DFT results

PET-OMAD-S (machine-learned potential) gives cubic KCdF3 (Pm-3m) a conventional cell volume of 84.67 Å³, a number of formula units Z of 1 and a volume per atom of 16.93 Å³.

DFT (PBE) gives LiCuO (Cmme) a conventional cell volume of 153.8 Å³ and a number of atoms in the cell of 12.

HSE06 hybrid DFT gives Sc₃SbS₃ (Cm) a conventional cell volume (14 atoms) of 453.9 Å³.

r2SCAN meta-GGA gives LaHfN₂ (R3̄m) a conventional cell volume (hexagonal axes, Z = 3) of 171.7 Å³.

rev-vdW-DF2 predicts that WTaS₄ (P6̄m2) has a conventional cell volume (Z = 1) of 111.9 Å³ and a volume per atom of 18.64 Å³.

r2SCAN+rVV10 predicts that Rb₂Pb₃Br₈ (C2/m) has a conventional cell volume of 1055 Å³, a number of atoms in the cell of 26 and a volume per atom of 40.56 Å³.

DFT (PBE) gives Na₂PtH₆ (Fm3̄m) a conventional cell volume of 398.5 Å³, a number of formula units Z of 4 and a volume per atom of 11.07 Å³.

SevenNet-l3i5+D3(BJ) (machine-learned potential) gives ordered Hg₀.₅Zn₀.₅Se₀.₅Te₀.₅ (R3m) a conventional cell volume (hexagonal axes) of 344.5 Å³ and a number of atoms in the cell of 12.

r2SCAN meta-GGA predicts that YAl₃₁C₁₆Se₈S₈ (P1) has a conventional cell volume of 1029 Å³, a number of atoms in the cell of 64 and a volume per atom of 16.08 Å³.

DFT (PBEsol) gives CaH₂ (calcium hydride) (Fm3̄m) a conventional cell volume (Z = 4) of 154.6 Å³.

PBE+D3(BJ) gives SnPtSe₄ (P3̄m1) (remark: doubtful: it relaxed to a cell whose proportions differ from the given one's by over 8%) a conventional cell volume of 135.2 Å³ and a number of formula units Z of 1.

EAM (force field) gives NiAu₂ (Cmmm) (remark: doubtful: it relaxed to a cell whose proportions differ from the given one's by over 8%) a conventional cell volume (Z = 4) of 181.6 Å³ and a volume per atom of 15.13 Å³.

BEEF-vdW predicts that beta-UO3 (P21) has a conventional cell volume of 646.8 Å³, a number of formula units Z of 10 and a volume per atom of 16.17 Å³.

r2SCAN+D3(BJ) gives Sn₂Pt₂S₇Te (Cm) a conventional cell volume of 544.7 Å³ and a number of formula units Z of 2.

MACE-MPA-0 (machine-learned potential) gives NbPd3Zn2 (P4/mmm) a conventional cell volume (6 atoms) of 90.58 Å³.

r2SCAN meta-GGA predicts that SrHgF₄ (P4/mmm) has a conventional cell volume of 91.14 Å³ and a number of formula units Z of 1.

r2SCAN+D3(BJ) gives ThNF (thorium nitride fluoride) (R3̄m) a conventional cell volume (hexagonal axes) of 280.9 Å³ and a number of formula units Z of 6.

PBE+U predicts that cubic perovskite STO has a conventional cell volume of 61.78 Å³, a number of formula units Z of 1 and a volume per atom of 12.36 Å³.

HSE06 hybrid DFT gives ScAl₂N₃ (Cmc2₁) a conventional cell volume of 275.3 Å³ and a number of atoms in the cell of 24.

r2SCAN meta-GGA predicts that TaMoInC (P3̄m1) has a conventional cell volume (8 atoms) of 120.7 Å³.

HSE06+D3(BJ) gives Ta₂ReS₄Se₂ (P3m1) (remark: doubtful) a conventional cell volume (Z = 1) of 170.4 Å³ and a volume per atom of 18.94 Å³.

r2SCAN meta-GGA predicts that AgCd2AlS4 (Ama2) has a conventional cell volume of 746.5 Å³, a number of formula units Z of 4 and a volume per atom of 23.33 Å³.

DFT (PBEsol) predicts that MoWCSi (P31m) has a conventional cell volume (Z = 3) of 148.3 Å³.

HSE06 hybrid DFT gives Mn₂Cd₅Ga (Pbam) a conventional cell volume (Z = 2) of 321.2 Å³.